First-principles data

compound, symmetry, theory, remark, magnetic moment [μB/formula unit]
SrMn2Bi2, P-3m1, r²SCAN, -, 0.00
trigonal Mg2Ga2Se3S2, P-3m1, HSE06+D3, -, 0.00
orthorhombic Co3Ir, Pmm2, r²SCAN, -, 6.1
Be4B6O12S, P63mc, r²SCAN, -, 0.00
tetragonal CaSO4 (calcium sulfate), I-42m, r²SCAN, -, 0.00
orthorhombic GeMoO4, P2_12_12, r2SCAN+U, -, 0.00
trigonal LiTlUBr6, P-31c, r2SCAN+U, -, 2.00
trigonal VSnSe2S2, P3m1, LDA, another spin order may be lower, 1.02
orthorhombic MnCoSb3, Cmmm, optPBE-vdW, another spin order may be lower, 3.23
trigonal Fe2Ga2S5, P-3m1, r2SCAN+rVV10, not the ground state, 8.00
Sr2MgMn2Bi2O2, I4/mmm, r²SCAN, -, 0.00
rhombohedral CsReCl6, R-3m, LDA, another spin order may be lower, 2.00
TaCo2Al, Fm-3m, HSE06, -, 2.0
orthorhombic InNbI8, Cmcm, r2SCAN+rVV10, -, 0.00
Ba8Ca8Mo7TeF56, P1, r2SCAN+U, the magnetic order is undecided, 22.00
cubic Cs4Ge11Si12, Pm-3n, r2SCAN+rVV10, -, 0.00
monoclinic Cd3TeSe2, Cc, r2SCAN+rVV10, -, 0.00
L10 TiIr, -, r²SCAN, -, 0.00
monoclinic Pd5Bi2, C2/m, r2SCAN+rVV10, -, 0.00
MnTaGaC, P-3m1, PBEsol, -, 2.14
tetragonal La2RuScO6, I4/m, r²SCAN, another spin order may be lower, 1.00
orthorhombic Li3NbSe4, Pna2_1, HSEsol, -, 0.00
hexagonal SnGe7, P6_3mc, r²SCAN, -, 0.00
tetragonal CaFeO2, P4/mmm, PBE, other calculations of this phase find no net moment, 2.96
monoclinic CdSbO2F, P2_1/m, r²SCAN, -, 0.00
tetragonal EuAu4Si2, P4_2/mmc, PBE+U, another spin order may be lower, 7.08
trigonal SrFe2O6, P-31m, TASK, not the ground state, 6.00
LiBeSnPN4, I-4, r²SCAN, -, 0.00
orthorhombic CaAl2SiC3, Pnma, r²SCAN, -, 0.00
tetragonal Ir3BeGa2, P4mm, r²SCAN, -, 0.00
triclinic RbVO2(IO3)2, P-1, r²SCAN, -, 0.00
orthorhombic SrMnIrAs2, F222, HSE06, doubtful: it relaxed to a cell whose proportions differ from the given one's by over 8%, 0.00